| crystal | space group | system | method | remark | work function [eV] |
|---|---|---|---|---|---|
| MnCu4In | P63mc | (10-10) surface, 12.7 Å film | hybrid DFT (HSE06) | - | 4.35 |
| Ga2Al3O8 | C2/m | (110) face, 14.5 Å film | DFT (r2SCAN) | - | 6.92 |
| Zr5GaSn3 | P63/mcm | (10-10) surface, ending in Sn over Zr | DFT (r2SCAN) | - | 4.34 |
| MgHf2Pt2 | P4/mbm | (100) surface, ending in half a plane of Mg over Pt | DFT (r2SCAN) | - | 4.22 |
| LaNiPtGa2 | P4/nmm | (100) face, LaNiPtGa2 termination above LaNiPtGa2 | DFT (r2SCAN) | - | 3.97 |
| Tl2RuCl2Br4 | C2/m | (001) face, 17.5 Å film | DFT (PBEsol) | - | 5.67 |
| Ba2CuZn | P63/mmc | (0001) face | r2SCAN+rVV10 | - | 2.58 |
| ZrHg | P4/mmm | (101) face | r2SCAN+rVV10 | - | 4.31 |
| Mo3S5Te | - | neutral molybdenum vacancy (next to 6 S) in a sheet, 27-atom cell | DFT (PBEsol) | doubtful | 4.85 |
| Mn2CoGe | Imm2 | (010) surface | DFT (r2SCAN) | - | 4.49 |
| SrAu2InAl | P4/nmm | (001) face, half a plane of Au termination above 2 In | DFT (r2SCAN) | - | 4.49 |
| Ca2Pd2Au3 | C2/m | (001) face, 19.2 Å film | DFT (PBEsol) | - | 4.41 |
| ZrCrP | Pnma | (210) face, P termination above Zr | DFT (r2SCAN) | - | 4.00 |
| Sc2Si3 | Fdd2 | (010) face | DFT (r2SCAN) | - | 3.62 |
| MgGe2Te2 | P-3m1 | (01-11) face | r2SCAN+rVV10 | - | 5.13 |
| V4MoMn5 | P4/mmm | (110) surface, 8.1 Å film | r2SCAN+rVV10 | - | 4.87 |
| Hf4CoP | P4/mcc | (001) face, 4 Hf termination above CoP | DFT (r2SCAN) | - | 3.96 |
| HfAg3 | Pmmn | (011) face | DFT (r2SCAN) | - | 4.48 |
| FeIr3 | I4/mmm | (112) face, FeIr3 termination above FeIr3 | DFT (r2SCAN) | - | 5.23 |
| Sr5Bi3 | P63/mcm | (0001) surface | DFT (r2SCAN) | - | 1.97 |
| DyAgPb | P63mc | (10-12) face, Pb termination above Dy2Ag | DFT (r2SCAN) | - | 3.98 |
| SrNi2Si2 | I4/mmm | (101) surface, 7.5 Å film | DFT (r2SCAN) | - | 4.19 |
| Fe5Pt | Cmmm | (041) surface | DFT (r2SCAN) | - | 4.13 |
| LaPd4Sb | Cmmm | (010) face, LaSb termination above Pd | DFT (r2SCAN) | - | 3.32 |